With rev-vdW-DF2, we obtain for lead metastannate in P4mm a cell volume (Z = 1) of 69.93 Å³. Calculations on TlZn$_{2}$PuCl$_{8}$ in R$\bar{3}$ with r²SCAN+U yield a cell volume V (hexagonal axes, 36 atoms) of 994.3 Å³. Calculations on KHoO$_{2}$ in R$\bar{3}$m with r2SCAN meta-GGA yield a cell volume V (hexagonal axes, Z = 3) of 189.1 Å³. With HSE03, we obtain for MnP-type palladium monosilicide in Pnma a cell volume of 117.2 Å³, a number of atoms in the cell of 8 and a volume per atom of 14.66 Å³. Calculations on ReAlSi in I4mm with SCAN yield a unit cell volume of 79.86 Å³ and a number of atoms in the cell of 6. Calculations on Li$_{3}$Zn in Fm$\bar{3}$m with PBE+D3 yield a cell volume V (Z = 4) of 254.2 Å³. Calculations on Sc3BSn in Pm-3m with r2SCAN meta-GGA yield a unit cell volume (5 atoms) of 100.8 Å³. Calculations on Nb$_{3}$PtS$_{6}$Se$_{2}$ in P3m1 with rev-vdW-DF2 yield a conventional cell volume of 240.9 Å³, a number of atoms in the cell of 12 and a volume per atom of 20.08 Å³. Calculations on lithium barium orthosilicate in I$\bar{4}$2m with r2SCAN meta-GGA yield a cell volume V (Z = 2) of 197.6 Å³. With PET-MAD-S 1.6 (machine-learned potential), we obtain for La$_{3}$Cd$_{2}$Hg in P$\bar{3}$m1 a cell volume V of 179.7 Å³, a number of atoms in the cell of 6 and a volume per atom of 29.94 Å³. With MACE-MPA-0 (machine-learned potential), we obtain for ordered Sr$_{0.5}$Ca$_{1.5}$SnO$_{4}$ in Pm a conventional cell volume of 195.5 Å³ and a number of atoms in the cell of 14. With SevenNet-l3i5 (machine-learned potential), we obtain for BaCaZr$_{2}$O$_{6}$ in Amm2 a unit-cell volume of 301.1 Å³ and a number of formula units Z of 2. Calculations on MgZn2BeTe4 in Pc with r2SCAN meta-GGA yield a conventional cell volume (Z = 2) of 451.5 Å³ and a volume per atom of 28.22 Å³. With DFT (PBEsol), we obtain for KYS2 in R-3m a unit cell volume (hexagonal axes) of 300.7 Å³, a number of formula units Z of 3 and a volume per atom of 25.06 Å³. Calculations on RbCoNiH6 in Imma with r2SCAN meta-GGA yield a conventional cell volume of 310.7 Å³, a number of formula units Z of 4 and a volume per atom of 8.630 Å³. With r2SCAN meta-GGA, we obtain for ordered W$_{0.5}$Mo$_{0.5}$P$_{1.25}$As$_{0.75}$ in Cm a unit cell volume (24 atoms) of 375.2 Å³. Calculations on Sc$_{4}$PAsBiSb in P2/m with HSE06 hybrid DFT yield a cell volume V of 180.6 Å³ and a number of formula units Z of 1. With HISS, we obtain for ReMoPAs$_{3}$ in Cm a cell volume V of 187.4 Å³ and a number of atoms in the cell of 12. Calculations on SrAlSiN$_{3}$ in Cc with r2SCAN meta-GGA yield a cell volume of 293.3 Å³ and a number of formula units Z of 4. With DFT-LDA, we obtain for ordered Sn$_{0.125}$Si$_{0.875}$ in P3m1 a unit cell volume (8 atoms) of 169.4 Å³ and a volume per atom of 21.17 Å³. Calculations on Mn$_{17}$Si$_{2}$C$_{4}$ in P2$_{1}$/m with r2SCAN meta-GGA yield a unit cell volume (Z = 2) of 518.4 Å³. Calculations on ordered In$_{0.5}$Al$_{0.5}$P$_{0.5}$As$_{0.5}$ in R3m with DFT (PBEsol) yield a unit cell volume (hexagonal axes) of 289.2 Å³ and a number of atoms in the cell of 12. With HSE06 hybrid DFT, we obtain for Ag2HgSiS2Se2 in Fmm2 a unit cell volume (Z = 4) of 778.0 Å³. Calculations on Ba$_{2}$ScIrO$_{6}$ in Fm$\bar{3}$m with DFT (PBE) yield a cell volume V (40 atoms) of 551.2 Å³.